GGA-PBEsol run on ZnMn₂O₄ (zinc manganite) (I4₁/amd) finished: ΔH_f = -1.62 eV atom⁻¹; vs experiment: formation enthalpy -1337 kJ/mol (hetaerolite, 298.15 K)
r²SCAN run on Nb3Te (Pm-3n), neutral Nb vacancy, Nb-rich finished: unrelaxed defect formation energy = 2.16 eV, total moment difference (final − initial) = 0.0 Bohr magnetons
r²SCAN run on Al₆Ag₅O₁₂ (P6̄2m) finished: volume = 11.2 A^3/atom
HSE06 run on LaCu2Zn2 (Fmmm) finished: volume = 18.8 A^3/atom
r²SCAN+rVV10 run on Ag₂BaSbAs (P4/nmm) finished: number of electrons in occupied 5p states per Ba atom = 6.0, barium 5p band centre (filled states only, Fermi level at zero) = -13.51 eV, number of electrons in occupied 4d states per Ag atom = 9.8, silver 4d band centre (filled states only, Fermi level at zero) = -4.87 eV, number of electrons in occupied 5s states per Sb atom = 1.7, antimony 5s band centre (filled states only, Fermi level at zero) = -9.30 eV
r²SCAN+U run on Li2MnGeO4 (Pmn21) finished: lithium electric field gradient (V_zz) = -0.022 ×10²¹ V/m², EFG asymmetry (Li) = 0.54, absolute value of eQV_zz/h at the lithium nucleus = 0.022 MHz, highest zero-field quadrupole resonance frequency of the Li nuclei = 0.011 MHz, manganese electric field gradient (V_zz) = -3.25 ×10²¹ V/m², EFG asymmetry (Mn) = 0.44
r²SCAN+rVV10 run on Al₂EuSe₄ (Cccm), at 600 K finished: lattice contribution to the thermal conductivity along a within one grain of size 100 nm = 1.6 W/(m·K), intragrain lattice thermal conductivity along b for a grain size of 100 nm = 0.78 W/(m·K), lattice contribution to the thermal conductivity along c within one grain of size 100 nm = 0.70 W/(m·K)
GGA-PBEsol run on SnHfO₄ (Pm) (remark: doubtful: the cells may differ in a second way, such as a distortion that only some of them made, so their differences needn't come from the stated change) finished: orientationally averaged effective hole mass (harmonic average) = 1.441 m_0, polycrystalline shear modulus in the Voigt-Reuss-Hill approximation = 36.99 GPa, aggregate Young's modulus Y (VRH) = 102.2 GPa
GGA-PBEsol run on MgHfO₃ (magnesium hafnate) (R3̄) finished: lowest zone-centre optic mode frequency (negative when imaginary) = 128.0 cm^-1, mean high-frequency relative permittivity = 4.016, κ_l,avg (300 K) = 8.679 W/(m·K), lattice contribution to the thermal conductivity normal to the c axis at room temperature = 8.793 W/(m·K), isotopically pure lattice thermal conductivity κ_pure at room temperature, averaged over x, y and z = 8.730 W/(m·K), zero-frequency electronic refractive index (directional average) = 2.004
HSE06 run on CdErCsTe₃ (Cmcm), antisite Cd on the Cs sublattice (Cd(Cs)) (remark: 4f levels left out) finished: E(+1/0) - E_VBM = 0.71 eV, E_CBM - E(+1/0) = 1.48 eV, E(0/-1) - E_VBM = 0.96 eV, E_CBM - E(0/-1) = 1.23 eV
r²SCAN run on VLiK₂O₄ (Cmc2₁) finished: ΔH_f = -2.44 eV atom⁻¹
r²SCAN+U run on NiMg₂O₄ (Imma), at 300 K finished: median mean free path of heat-carrying phonons = 98 nm, median phonon group velocity (heat-carrying modes) = 4.6 km/s, median τ_ph (heat carriers) = 19 ps
r²SCAN run on CuNi₃ (P6₃/mmc) finished: log-log slope of magnetic moment versus volume = 1.33, bulk modulus B = 202 GPa
HSE06 run on 4H-silicon carbide, Sc–P complex (Sc(Si)–P(Si)) (remark: shallow levels aren't counted) finished: maximum stable defect charge q = 1 e, lowest stable charge state = 0 e
r²SCAN run on Tl₂LiNaCl₈ (I4̄) finished: bandgap (r2SCAN, SOC not included) = 2.41 eV
r²SCAN+rVV10 with HSE06 band edges run on Nb(110) on NaF(001) (rock salt structure) finished: electron Schottky barrier = 2.24 eV
r²SCAN run on Be₈Zn₂Li₃B₃O₁₆ (P4̄) finished: Young's modulus E = 297 GPa
r²SCAN run on CuTaGe₂ (P4/nmm) finished: DOS at E_F with SOC = 0.21 per eV per atom
r²SCAN run on NiTbB₄ (I4/mmm) finished: free-carrier plasma energy without interband screening = 2.80 eV, lowest plasmon energy = 19.54 eV, solar energy absorption of an opaque layer = 49 %, fraction of daylight transmitted by a 10-nm-thick film = 31 %, bandwidth of hyperbolic dispersion = 0.00 eV, avg. Im ε_inter for λ from 800 to 2500 nm = 29
r²SCAN run on Ag₂Y₃Ge₄ (C2/m) finished: density of states at the Fermi level = 0.31 per eV per atom
r²SCAN run on AlGaPt₄Y₂ (P3̄m1) finished: wavelength of the reflectance dip = 400 nm, reflectivity at the dip wavelength = 39 %
r²SCAN+U run on WNb₉O₂₅ (C2) finished: magnetization = 0.022 T, spin polarisation P(E_F) = 74 %
AM05 run on BiCa₂IO₆ (R3) (remark: doubtful: it relaxed to a cell whose proportions differ from the given one's by over 8%) finished: lowest zone-centre optic mode frequency (negative when imaginary) = 71.41 cm^-1
r²SCAN run on Mg₅Ca₆Sr (Cmmm) finished: ΔH_f = -0.03 eV atom⁻¹